Calculations on CuLa (space group Pm-3m) with vdW-DF-C09 yield a conventional cell volume of 44.79 Å³ and a number of formula units Z of 1.
With r²SCAN, we obtain for ZnBeTe2 (space group P-4m2) a conventional cell volume (Z = 1) of 102.3 Å³.
With HISS, we obtain for Al4Cu3Pt (space group Im-3m) a conventional cell volume (16 atoms) of 214.2 Å³ and a volume per atom of 13.39 Å³.
Calculations on AlGa2ScO6 (space group P-6m2) with MACE-MPA-0 (machine-learned potential) yield a conventional cell volume (Z = 1) of 109.1 Å³.
Calculations on CoSn (space group P63/mmc) with r²SCAN yield a conventional cell volume of 69.20 Å³ and a number of atoms in the cell of 4.
Calculations on Zn2Ni4TiGe (space group Immm) with GGA-PBEsol yield a conventional cell volume (32 atoms) of 384.7 Å³ and a volume per atom of 12.02 Å³.
Calculations on MoCs2Cl4Br2 (space group I4/mmm) with PET-OMat-S (machine-learned potential) yield a conventional cell volume of 626.3 Å³ and a number of atoms in the cell of 18.
Calculations on NaKFrSb (space group P-3m1) with vdW-DF-cx yield a conventional cell volume (Z = 2) of 336.5 Å³.
Calculations on Y2Be2SiO7 (space group P21) with r²SCAN yield a conventional cell volume of 508.3 Å³, a number of formula units Z of 4 and a volume per atom of 10.59 Å³.
Calculations on HfGa2PbCl8 (space group P2/m) with r2SCAN+rVV10 yield a conventional cell volume (Z = 1) of 354.2 Å³.
With HSE, we obtain for IrTi (space group Cmcm) a conventional cell volume of 235.9 Å³ and a number of atoms in the cell of 16.
With r²SCAN, we obtain for TiCoNa2O4 (space group Pc) a conventional cell volume (16 atoms) of 219.2 Å³.
Calculations on ZrCl3 (space group Pnna) with r2SCAN+rVV10 yield a conventional cell volume (Z = 4) of 383.7 Å³ and a volume per atom of 23.98 Å³.
Calculations on In5GaAs2Bi4 (space group C2) with GAM yield a conventional cell volume of 912.5 Å³ and a number of formula units Z of 2.
With GGA-PBE, we obtain for K3SmAs2S8 (space group C2/c) a conventional cell volume of 1656 Å³ and a number of atoms in the cell of 56.
With rVV10, we obtain for C4H8I4Sn (space group P-421c) a conventional cell volume of 624.1 Å³ and a number of formula units Z of 2.
Calculations on rutile HfO2 (space group P42/mnm) with GGA-PBEsol yield a conventional cell volume of 74.88 Å³ and a number of atoms in the cell of 6.
Calculations on Ge-I with rev-vdW-DF2 yield a conventional cell volume of 191.5 Å³ and a number of atoms in the cell of 8.
With HSE, we obtain for Ba2TeH2 (space group I4/mmm) a conventional cell volume (Z = 2) of 267.9 Å³.
With HSE, we obtain for InZnScLu (space group I4/mmm) a conventional cell volume (Z = 4) of 350.1 Å³.
With HSE12s, we obtain for BiY4AsO4 (space group Cmmm) a conventional cell volume of 381.6 Å³, a number of formula units Z of 2 and a volume per atom of 19.08 Å³.
With DFT-LDA, we obtain for Sn2W2SSe7 (space group P3m1) a conventional cell volume of 253.7 Å³ and a number of formula units Z of 1.
With r²SCAN, we obtain for Al2Zn15Mg2 (space group R-3m) a conventional cell volume (hexagonal axes, 57 atoms) of 881.8 Å³ and a volume per atom of 15.47 Å³.
With rev-vdW-DF2, we obtain for Ce2GeBr2 (space group P-3m1) a conventional cell volume of 153.9 Å³ and a number of formula units Z of 1.